DFT (PBEsol) predicts that CdMnSSe in Pmm2 (no spin) has a ΔE vs. FM start of 748.1 meV per Mn atom. DFT (r2SCAN) gives MgCd2S2Te in P3m1 (at 3 GPa) a volume of 26.2 Å³ per atom.